Calculated properties

TlBe₂MoF₈ (space group No. 148) by r2SCAN+U => VB effective density of states at 300 K 6.8e+20 cm^-3, spacing between the uppermost valence band and the next one of like spin 0.13 eV, energy separation between the spin-up and spin-down valence-band maxima 0.64 eV
Ag₂PuBr₆ (space group No. 14) by r2SCAN+rVV10 => VB effective density of states at 300 K 1.1e+20 cm^-3, spacing between the uppermost valence band and the next one of like spin 0.00 eV, energy separation between the spin-up and spin-down valence-band maxima 0.12 eV